Computed values

HSE06 hybrid DFT predicts that KAuSe₂ (P4/mbm, no. 127) has a calculated minimum direct band gap of 2.02 eV, a mass density of 5.71 g/cc and a ΔE vs. competing phases of -17 meV atom⁻¹.
r2SCAN meta-GGA gives LaTc₂Si₂B (P4/mmm, no. 123) a calculated bandgap energy of 0.00 eV.
HSE06 hybrid DFT predicts that Pb₂PaO₄Cl (P4/mmm, no. 123) has a calculated bandgap energy of 3.34 eV.
r2SCAN+rVV10 predicts that β-V2O5 (P21/m) has a lowest optical phonon frequency at Γ of 100 cm⁻¹, a highest Γ-point phonon frequency including LO–TO splitting of 1123 cm⁻¹ and a minimum eigenvalue of the static dielectric tensor of 6.03.